Task: estimate the hybrid DFT (HSE06) result for AlLiGe₂Si₅As₂ [P3m1] (temperature: 300).
Answer: phonon thermal conductivity along c at 300 K from Boltzmann transport calculations with the HSE06 hybrid functional 3.57 W/(m·K)

Task: estimate the hybrid DFT (HSE06) result for Zn₄MgTe₅ [I4̄] (temperature: 300).
Answer: phonon thermal conductivity along c at 300 K from Boltzmann transport calculations with the HSE06 hybrid functional 13.95 W/(m·K)